{"formula": "Be-doped 4H-SiC (10^18 cm⁻³) grown at 1700 °C with an anion share of 0.8", "xc": "VASP (PBEsol with hybrid band edges)", "log₁₀ of the concentration of compensating charges in cm⁻³": 16.69, "solid solubility as log10(atoms/cm³)": 17.70, "supersaturation of the dopant [eV]": 0.0608}
{"formula": "10^15.5 cm⁻³ Al-doped GeO2 from growth at 1000 °C and anion share 1", "xc": "Our DFT code (r2SCAN)", "remark": "an upper limit", "log₁₀ of the concentration of compensating charges in cm⁻³": 12}
{"formula": "10^17 cm⁻³ Tl-doped SnO from growth at 300 °C and anion share 1", "xc": "VASP (PBEsol with hybrid band edges)", "remark": "an upper limit", "log₁₀ of the concentration of compensating charges in cm⁻³": 12}
{"formula": "crystal of silicon grown at 1100 °C with gallium impurities at a density of 10^19.5 cm⁻³", "xc": "Our DFT code (r2SCAN)", "remark": "an upper limit", "log₁₀ of the concentration of compensating charges in cm⁻³": 12}
{"formula": "AlSb grown in a hydrogen ambient (10^−1 bar, 450 °C, anion share 0.5) with Mg at a doping level of 10^17.6 cm⁻³ and given a post-growth anneal at 450 °C", "xc": "VASP (PBEsol)", "remark": "an upper limit", "log₁₀ of the concentration of compensating charges in cm⁻³": 12}
{"formula": "CuScO2 containing 10^16.6 Mg atoms/cm³, grown at 1100 °C, anion richness 0.6 (0 = anion-poor, 1 = anion-rich) and copper share 1", "xc": "HSE06 defect energies in mass-action equilibrium", "log₁₀ of the concentration of compensating charges in cm⁻³": 16.95, "solid solubility as log10(atoms/cm³)": 20.19, "supersaturation of the dopant [eV]": -1.13}
{"formula": "crystal of germanium grown at 900 °C with gallium impurities at a density of 10^19.8 cm⁻³", "xc": "HSE (25% exact exchange in Si, 33% in Ge) defect energies in mass action", "remark": "an upper limit", "log₁₀ of the concentration of compensating charges in cm⁻³": 12}
{"formula": "BAs, doped with 10^19.3 cm⁻³ Be, grown at 750 °C with anion share 1 and 10^−2 bar of hydrogen, annealed at 750 °C", "xc": "HSE (25% exact exchange, 33% in cubic BN) defect energies in mass action", "remark": "an upper limit", "log₁₀ of the concentration of compensating charges in cm⁻³": 12}